Simulation summary

crystal	symmetry	method	mean bond length at the Al site for 6-fold coordination [angstrom]	mean bond length at the La site for 6-fold coordination [angstrom]
Cu3LaAl2O6	C2/m	r2SCAN	1.954	2.391